First-principles data

formula & space group & functional & remark & result \\
\hline
In₃GaNAs₃ & R3m, no. 160 & GFN1-xTB (tight binding) & - & conventional cell volume (hexagonal axes) 572.3 Å³; number of atoms in the cell 24 \\
Li₂ZnSnS₄ & P4̄2c, no. 112 & MACE-MPA-0 (machine-learned potential) & - & cell volume V 347.9 Å³; number of atoms in the cell 16 \\
Ti2FePtCo2Al2 & P-4m2 & MS-B86bl & doubtful & cell volume (Z = 1) 104.5 Å³ \\
Ba₂Ir₃Cd & R3̄m, no. 166 & DFT-r2SCAN & - & unit cell volume (hexagonal axes) 388.4 Å³; number of atoms in the cell 18 \\
Sc2Ir3Sn2 & R3m & DFT-HSE06 & - & conventional cell volume (hexagonal axes, Z = 3) 382.2 Å³; volume per atom 18.20 Å³ \\
MgTi₄O₈ & F4̄3m, no. 216 & DFT-PBEsol & - & cell volume (52 atoms) 590.7 Å³ \\
Cu₂Al₃ & P3̄m1, no. 164 & PET-MAD-S 1.6 (machine-learned potential) & - & unit-cell volume (Z = 1) 72.96 Å³ \\
Zr₄C₃H & R3̄m, no. 166 & DFT-r2SCAN & - & unit cell volume (hexagonal axes) 312.2 Å³; number of formula units Z 3 \\